Compound	Symmetry	Theory	Magnetic moment [μB/formula unit]
MnCoP2	Pmn21	r²SCAN	0.00